A-type Ho₂O₃ was studied in r2SCAN-L (remark: not the ground state), where its cell volume equals 67.35 Å³, its number of atoms in the cell equals 5 and its volume per atom equals 13.47 Å³.